- Cu<sub>3</sub>PS<sub>4</sub> in I-42m: HSE magnetic moment 0.00 μB/formula unit
- ZrPH in P-6m2: GGA-PBE total magnetic moment 0.00 μB/formula unit
- KEuAg2As2 in P-3m1: r²SCAN (remark: another spin order may be lower) magnetic moment 6.32 μB per formula unit
- CaZr4S8 in F-43m: GGA-PBE total spin moment 0.00 μB/formula unit
- MnNiAl<sub>2</sub> intermetallic in I4/mmm: r²SCAN magnetic moment per formula unit 0.00 μB
- ZnNiFeO(PO<sub>4</sub>)<sub>2</sub> in Pnma: r2SCAN+U total spin moment 0.00 μB per formula unit
- antiperovskite Sm<sub>3</sub>InN: r²SCAN (remark: 4f moments left out) total magnetic moment 0.00 μB per formula unit
- Rh2Hg5As4 in P4/mnc: r2SCAN+rVV10 magnetic moment per formula unit 0.00 μB
- Zr2CrMn2Fe in C2/m: EV93 (remark: doubtful; another spin order may be lower) net moment 3.45 μB/formula unit
- TiTaN<sub>2</sub> (titanium tantalum nitride) in P6<sub>3</sub>/mmc: r2SCAN+rVV10 (remark: the magnetic order is undecided) net moment per formula unit 0.42 μB
- GaHfSe<sub>3</sub> (gallium hafnium selenide) in P-3m1: r2SCAN+rVV10 total spin moment 0.00 μB per formula unit
- FeScO2(OH)2 in Fdd2: r2SCAN+U total magnetic moment per formula unit 0.00 μB
- GdOCl in P4/nmm: DFT-LDA (remark: other calculations of this phase find no net moment) magnetic moment 7.00 μB per formula unit
- Ta<sub>6</sub>NbNi<sub>6</sub>C<sub>8</sub> (tantalum niobium nickel carbide) in P6/m: GGA-PBE magnetic moment 0.00 μB/formula unit
- Ru<sub>2</sub>SiO<sub>7</sub> in P222<sub>1</sub>: r2SCAN+rVV10 total spin moment per formula unit 0.00 μB
- YTiS (yttrium titanium sulfide) in P4/nmm: TM (remark: another spin order may be lower) magnetic moment 0.64 μB per formula unit
- pyrite-type RhSe<sub>2</sub>: rev-vdW-DF2 total spin moment 0.00 μB/formula unit
- Li<sub>3</sub>AlMo<sub>2</sub>O<sub>6</sub> (lithium aluminum molybdenum oxide) in C2/m: r2SCAN+U total spin moment per formula unit 0.00 μB
- RbVI<sub>6</sub> (rubidium vanadium iodide) in C2/m: GGA-PBEsol (remark: another spin order may be lower) magnetic moment 0.84 μB per formula unit
- RePd<sub>2</sub> intermetallic in P-3m1: r2SCAN+rVV10 magnetic moment 0.00 μB/formula unit
- Si<sub>2</sub>Se in Cmce: r²SCAN total magnetic moment per formula unit 0.00 μB
- ZrNbNi<sub>6</sub> intermetallic in Cmmm: GGA-PBEsol total spin moment 0.00 μB/formula unit
- Sr<sub>3</sub>Au<sub>11</sub> intermetallic in Immm: r2SCAN+rVV10 total magnetic moment 0.00 μB/formula unit
- V<sub>7</sub>Ge (vanadium germanide) in Pm-3: r²SCAN net moment per formula unit 0.00 μB